First-principles data

crystal; space group; functional; result
γ-diindium triselenide; P6₁; r2SCAN+rVV10; unit cell volume (Z = 6) 866.4 Å³
HfNb2P; Cmcm; r²SCAN; "unit cell volume (Z = 4) 278.8 Å³; volume per atom 17.42 Å³"
Ag₂IrCuAl₂; F222; PET-OMAD-S (machine-learned potential); "unit cell volume 378.6 Å³; number of formula units Z 4"
Pr₂AgSi₃; Imm2; r²SCAN; "unit cell volume 260.6 Å³; number of atoms in the cell 12; volume per atom 21.72 Å³"
PdTe2; P-3m1; LDA; "unit cell volume 71.50 Å³; number of formula units Z 1"
VAl; P4/mmm; GGA-PBE; "unit cell volume 28.59 Å³; number of atoms in the cell 2; volume per atom 14.29 Å³"
K₂NiCl₅; I4mm; r2SCAN+U+rVV10; unit cell volume (Z = 2) 422.6 Å³
LaMgIn5; P4/mmm; r²SCAN; unit cell volume (7 atoms) 188.6 Å³